DFT-r2SCAN gives Y₂Zr₂Cu₂O (I4/mmm, #139) (remark: the crystal is unstable) an exothermicity of the reaction with Mg(s) of 0.49 eV per Mg atom.